Computed values

| Formula | Space group | Functional | (ρλ)_avg over directions [10⁻¹⁶ Ω m²] | Resistivity–mean free path product in the basal plane [10⁻¹⁶ Ω m²] | ρλ product along [001] [10⁻¹⁶ Ω m²] | Poisson's ratio from the Hill-averaged bulk and shear moduli | Polycrystalline longitudinal sound velocity [km s⁻¹] | Speed of sound (shear waves, polycrystal) [km s⁻¹] |
|---|---|---|---|---|---|---|---|---|
| Ti2WCu | P4/mmm, No. 123 | PBEsol | 8.307 | 7.819 | 9.490 | 0.339 | 5.039 | 2.490 |